DFT results

Sn<sub>4</sub>STe<sub>3</sub> (C2/m)
functional: DFT (r2SCAN)
volume of the unit cell: 483.0 Å³
number of formula units Z: 2